First-principles data

PET-OMat-S (machine-learned potential) predicts that In<sub>5</sub>Ga<sub>3</sub>NAs<sub>7</sub> [R3] has a unit cell volume (hexagonal axes) of 1121 Å³ and a number of formula units Z of 3.

PET-OMAD-S (machine-learned potential) predicts that ZnSiPAs [I2<sub>1</sub>2<sub>1</sub>2<sub>1</sub>] has a volume of the conventional unit cell of 319.8 Å³ and a number of formula units Z of 4.

HSE06 gives ZrTaPt<sub>8</sub> [Cmmm] a cell volume of 316.6 Å³ and a number of formula units Z of 2.

PBEsol predicts that GaAl<sub>3</sub>B<sub>2</sub>N<sub>6</sub> [P3m1] has a unit cell volume of 109.7 Å³, a number of atoms in the cell of 12 and a volume per atom of 9.141 Å³.

PBE+D3(BJ) predicts that HfTe<sub>2</sub> (hafnium ditelluride) [P-3m1] has a unit cell volume of 85.65 Å³ and a number of atoms in the cell of 3.

r²SCAN gives BaMg2Au [Cmcm] a unit cell volume (16 atoms) of 455.5 Å³ and a volume per atom of 28.47 Å³.

PBEsol gives rock-salt strontium oxide [Fm-3m] a conventional cell volume of 135.3 Å³ and a number of atoms in the cell of 8.

PBEsol predicts that Pd<sub>2</sub>Te [P6<sub>3</sub>/mmc] has a unit-cell volume of 113.6 Å³ and a number of atoms in the cell of 6.